monoclinic C14H9CuNO5 (No. 4) was studied in r²SCAN+rVV10, where its C44 equals 11.6 GPa, its C55 equals 8.4 GPa, its C66 equals 14.5 GPa, its C15 equals -3.7 GPa, its C25 equals 1.0 GPa and its C35 equals 5.4 GPa.

Within r²SCAN+rVV10, monoclinic CdAg2SiSe3S (No. 8) is found to have a C11 of 81.7 GPa, a C12 of 38.3 GPa, a C13 of 48.8 GPa, a C22 of 80.1 GPa, a C23 of 47.5 GPa and a C33 of 68.3 GPa.